According to r²SCAN, lithium tantalum boride (LiTa₃B₈) in P6/mmm has a mean Bader charge (Li) of 0.88 e, a mean Bader charge (Ta) of 1.56 e and a mean Bader charge (B) of -0.70 e. At the r²SCAN level, strontium lanthanum bismuth oxide (Sr₂LaBiO₆) in C2/m shows an energy above hull of 21 meV/atom, a cohesive energy of 5.26 eV/atom, a density of 6.40 g/cm³ and a formation energy with spin-orbit coupling of -2.527 eV/atom. At the r2SCAN+rVV10 level, C₁₀H₈N₆O₄Tl₂ in P2₁/c shows an electrons per atom (filled shells, Tl 6s) of 1.9, a band centre from the valence band top (filled shells, Tl 6s) of -3.23 eV, an electrons per atom (filled shells, Tl 6p) of 0.5, a band centre from the valence band top (filled shells, Tl 6p) of -4.14 eV, an electrons per atom (filled shells, C 2p) of 2.4 and a band centre from the valence band top (filled shells, C 2p) of -5.74 eV. At the r2SCAN with HSE06 band edges level, interstitial Co in rutile SnO2 in P42/mnm (in the growth that favours it most) (remark: further charges may be stable) shows a formation energy with Fermi level in mid gap of -0.30 eV.